InZn$_{2}$Rh$_{4}$Fe (space group #123); r²SCAN; K$_{0}$ 194 GPa
CuPtSc (space group #63); r²SCAN; mean Bader basin volume V$_{Bader}$ of Sc 9.8 Å^3; mean Bader basin volume V$_{Bader}$ of Pt 22.8 Å^3; mean Bader basin volume V$_{Bader}$ of Cu 13.9 Å^3
Cu$_{2}$Y$_{3}$Mg$_{4}$, film, in (001) orientation,, with a thickness of about 8 Å, orientation given in the ordered crystal's own axes; WC; density of states within about 0.2 eV of the Fermi energy 0.792 states/eV per atom
Al$_{3}$Au$_{4}$Ca (space group #123); r²SCAN; reflectivity for light of wavelength 450 nm 69 %; reflectivity for light of wavelength 550 nm 76 %; reflectivity for light of wavelength 633 nm 76 %; reflectivity for light of wavelength 650 nm 76 %
Au$_{2}$Pt$_{2}$Y$_{5}$ (space group #64); r²SCAN; reflectivity for light of wavelength 450 nm 46 %; reflectivity for light of wavelength 550 nm 57 %; reflectivity for light of wavelength 633 nm 60 %; reflectivity for light of wavelength 650 nm 60 %
Pb2ZrTiO6 (space group P4mm), Pb on Zr's site; r2SCAN with HSE06 band edges; emission FWHM at room temperature for hole capture in charge state -2 0.60 eV
GaCa$_{2}$GeP (space group #11), n-type carriers; r2SCAN + spin-orbit coupling (remark: The undoped crystal's own electrons and holes change the coefficient by 10 μV/K or more up to 10¹⁹ per cm³ at 300 K, up to 10²⁰ at 600 K and up to 10²⁰ at 900 K, and the second set's often at heavier doping and lower temperature too. Those values, of which some even have their sign reversed, hang on the gap, and on giving electrons and holes the same relaxation time. r2SCAN usually makes a gap too narrow. HSE06 gives these bands a gap of 0.34 eV); absolute Seebeck coefficient S(T = 600 K) at doping level N = 1e+18 cm⁻³ 32 uV/K; absolute Seebeck coefficient S(T = 600 K) at doping level N = 1e+20 cm⁻³ -190 uV/K; absolute Seebeck coefficient S(T = 600 K) at doping level N = 1e+21 cm⁻³ -90 uV/K
Cs8SeSTe2 (space group P2/m), fixed Rb8SeSTe2 cell; SCAN+rVV10; electron effective mass 0.33 m₀
TaNb2Ru (space group P4/mmm); r²SCAN; Fermi-level DOS including spin-orbit effects 0.44 per eV per atom; E$_{coh}$ with spin-orbit coupling 6.82 eV/atom
Pb$_{3}$Ag$_{4}$CsCl$_{12}$ (space group #155); r2SCAN+rVV10; enthalpy of formation -1.06 eV/atom
rhenium trichloride (ReCl$_{3}$) (space group #166); optB88-vdW; enthalpy of formation -0.90 eV/atom; vs experiment: formation enthalpy -0.68299 eV/atom (298 K)
Ca$_{8}$SrAs$_{6}$ (space group #148); r2SCAN+rVV10; Sr-site V$_{zz}$ 1.40 ×10²¹ V/m²; asymmetry parameter of the electric field gradient at Sr 0.00; Sr quadrupolar coupling magnitude 10.3 MHz; highest zero-field quadrupole resonance frequency of the Sr nuclei 1.72 MHz; As-site V$_{zz}$ 2.37 ×10²¹ V/m²; asymmetry parameter of the electric field gradient at As 0.90